Computed values

cubic GaNiCoHf (space group F-43m), (1 1 0) facet, film 6.3 angstroms in thickness / r2SCAN+rVV10 / magnetization M 0.2 μB per atom
HgFeHF6 (space group P1) / r2SCAN+U / magnetization M 0.0 μB per atom
YFeSi (space group P4/nmm) / revTPSS / magnetization M 0.0 μB per atom
monoclinic PuNa5O5 (space group C2/m) / r²SCAN / magnetization M 0.0 μB per atom